DFT results

Calculations on the 193Ir Mössbauer spectrum of Mg4RuIrSn2 (space group P-6m2) with r²SCAN yield an isomer shift against Ir metal (Ir) of 0.10 mm/s.